Computed values

LDA run on chromium metal (Cr) [Pm3̄n], (001) surface, 8.4 Å slab finished: workfunction = 5.11 eV; vs experiment: Cr (phase not stated): work function 4.5 eV (typical literature value)
r2SCAN+rVV10 with HSE06 band edges run on AgGaSiSe₄ [I4̄], Se-site F (FSe) finished: transition level (+1/-1) above Ev = 1.42 eV, transition level (+1/-1) below Ec = 1.22 eV
r²SCAN run on K₄La₃PuO₈ [R3̄m] finished: calculated energy gap including spin-orbit interaction = 0.92 eV
PBEsol run on CsCuCoS2 [I-4m2], +4.5% uniaxial strain along [001], other dimensions held finished: electronic density of states near the Fermi level (within about 0.2 eV) = 0.818 states/eV per atom, electron spin polarization in an energy window around EF = -55.70 %, largest local spin magnetic moment μ_spin = 1.895 Bohr magnetons, E_strain = 6.965 meV per atom, axial stress under uniaxial loading (tensile positive) = 2.659 GPa
r²SCAN run on Na₂B₂₉ [Imm2] finished: interband imaginary permittivity ε″ at 3 eV = 4.3, interband imaginary permittivity ε″ at 5 eV = 6.1
r²SCAN run on titanium monotelluride (TiTe) [I4₁md] finished: Ti 3d contribution to N(EF) in states per eV per Ti atom = 0.29, Te 5s contribution to N(EF) in states per eV per Te atom = 0.001, Te 5p contribution to N(EF) in states per eV per Te atom = 0.007
MACE-MPA-0 (machine-learned potential) run on V₄C₂SnPb [P6̄m2] (remark: without LO-TO splitting) finished: highest optical phonon frequency at Γ = 484 cm⁻¹
r²SCAN run on Co₇B₃ [P6₃mc], Co-site Mn (MnCo) (site 1 of 3), sublattice concentration 1/28 finished: lattice parameter a = 6.972 angstrom, c-axis length = 4.293 angstrom, average distance from the dopant site to its 3 nearest neighbors = 2.090 angstrom, volume change per atom = 0.471 %